Computed values

When monoclinic caesium tin chloride is calculated with r2SCAN+rVV10, the mean phonon frequency ⟨ω⟩ for Cs atoms is 55 cm-1, the mean phonon frequency ⟨ω⟩ for Sn atoms is 97 cm-1 and the mean phonon frequency ⟨ω⟩ for Cl atoms is 135 cm-1. We ran r2SCAN+rVV10 on I41md NbAs(101) on 4H SiC(10-10) and found that its shortest distance across the interface is 2.02 angstrom and its interface dipole potential step ΔV is -0.150 eV. When Hf2TaRh (P4/mmm, tetragonal) is calculated with r²SCAN, the volume is 18 Å3/atom. We ran r²SCAN on half-Heusler MgCuBi(110) surface (outermost layer MgCuBi, subsurface MgCuBi) and found that its mean in-plane tensile surface stress is 1.2 N/m. We ran r²SCAN on C30H30O6S2 (C2) and found that its r2SCAN band gap without spin-orbit coupling is 3.57 eV. When SrF2 (110) (Fm-3m) grown on MgSiAs2 (001) (I-42d), coincidence cell 2 is calculated with r2SCAN+rVV10, the work of separation is 0.545 J m-2, the shortest distance across the interface is 1.90 angstrom and the interface dipole potential step ΔV is -2.30 eV. We ran SevenNet-l3i5 (machine-learned potential) on W5S6 (P-31c) and found that its volume is 15 Å3/atom. When free carriers (electrons) in BaP8 (P-1, triclinic) is calculated with HSE06 + SOC, the highest power factor normalised by the relaxation time at room temperature is 9.1 ×10¹⁰ W/(m K² s) and the highest power factor normalised by the relaxation time at 600 K is 21 ×10¹⁰ W/(m K² s). We ran r2SCAN with HSE06 band edges on F substituting for S in AgAlP2S6 (Fdd2, orthorhombic) (16b site (0.03, 0.27, 0.66), under growth conditions most favorable to the defect) and found that its defect formation energy ΔHD,q (q = +1, EF = EV) is 0.45 eV and its defect formation energy ΔHD,q (q = -1, EF = EV) is 3.17 eV. We ran HSE on a random alloy of Mo0.857W0.143Se2 (R3m) and found that its theoretical Eg is 1.4 eV. We ran r2SCAN+rVV10 on InPSe3S (P1, triclinic) (calculated at 600 K) and found that its ω at 50% κph accumulation is 30 cm-1 and its ω at 90% κph accumulation is 55 cm-1. When 1T-VS2 (P-3m1) is calculated with r2SCAN+rVV10, the Vzz at the V nucleus is -5.28 ×10²¹ V/m², the EFG asymmetry (V) is 0.00, the magnitude of CQ(V) is 6.64 MHz, the highest ν_NQR(V) is 1.42 MHz, the Vzz at the S nucleus is -3.80 ×10²¹ V/m² and the EFG asymmetry (S) is 0.00. When free carriers (electrons) in SrMg5Sb4 (P-3m1, trigonal) is calculated with r2SCAN + SOC (remark: The undoped crystal's own electrons and holes change the coefficient by 10 μV/K or more up to 10¹⁹ per cm³ at 900 K, and the second set's often at heavier doping and lower temperature too. Those values hang on the gap, and on giving electrons and holes the same relaxation time. r2SCAN usually makes a gap too narrow. HSE06 gives these bands a gap of 0.71 eV), the highest power factor normalised by the relaxation time at room temperature is 15 ×10¹⁰ W/(m K² s), the highest power factor normalised by the relaxation time at 600 K is 32 ×10¹⁰ W/(m K² s) and the highest power factor normalised by the relaxation time at 900 K is 47 ×10¹⁰ W/(m K² s). When MgCl2 on PdSe2 is calculated with r2SCAN+rVV10 with HSE06 band edges (remark: this method failed a lab check: barrier for holes), the ΔEv (PdSe2 relative to MgCl2) is 3.25 eV. When plutonium antimonide (P4/mmm, tetragonal) is calculated with r2SCAN+rVV10, the total DOS at the Fermi energy calculated with SOC is 1.49 per eV per atom. We ran r²SCAN on Gd2In (P63/mmc, hexagonal) and found that its reflectance dip wavelength is 530 nm and its reflectivity at the bottom of the spectral dip is 42 %. We ran r²SCAN on Na2LaBiO4 (P2/m, monoclinic) and found that its density of states effective mass for electrons is 0.55 m₀, its effective density of states at the conduction band edge at room temperature is 1e+19 cm^-3, its energy distance from the lowest conduction band to the next is 1.56 eV, its mh* is 1.2 m₀, its effective hole mass for density of states calculations is 1.7 m₀ and its effective density of states for holes at room temperature is 5.8e+19 cm^-3. When hafnium monosulfide (P63/mmc, hexagonal) is calculated with r²SCAN, the volume is 17 Å3/atom. We ran r²SCAN on Ba2RuO5 (I4mm, tetragonal) and found that its shear modulus G is 22.2 GPa, its modulus of elasticity is 58.8 GPa, its ν is 0.32, its mass per unit volume is 5.43 g/cm3, its inverse volume compressibility is 53.4 GPa and its elastic anisotropy index Aᵁ is 0.41. We ran TASK on elemental sulfur (P3221, trigonal) and found that its directionally averaged hole effective mass (harmonic mean) is 1.613 m₀. We ran SOGGA on BaIrAsO6 (P312, trigonal) and found that its softest optical mode frequency at q = 0 (negative if unstable) is 87.92 cm-1. When C8H7CuF3N4O4S (Cc) is calculated with r2SCAN+rVV10, the distance to the convex hull is 299 meV/atom, the cohesion energy is 4.75 eV atom⁻¹ and the mass per unit volume is 2.17 g/cm3. We ran HSE on a Ti vacancy in Ti2Ir2BiAs (Pm, monoclinic) (crystallographic site 1b, atomic coordinates (0.61, 0.5, 0.88)) and found that its (2+/1+) charge transition level above the VBM is 0.25 eV, its (2+/1+) charge transition level below the CBM is 0.99 eV, its (1+/0) charge transition level above the VBM is 0.30 eV, its (1+/0) charge transition level below the CBM is 0.95 eV, its (0/1−) charge transition level above the VBM is 0.31 eV and its (0/1−) charge transition level below the CBM is 0.94 eV. When PbCuOSe (P4/nmm, tetragonal) is calculated with r²SCAN, the transparency bandwidth above the lowest plasmon energy is 0.00 eV, the photon-energy span of the hyperbolic band is 0.00 eV, the chroma √(a*² + b*²) is 8, the CIE L* is 44, the CIE a* is -5 and the b* component in CIE L*a*b* color space is -6.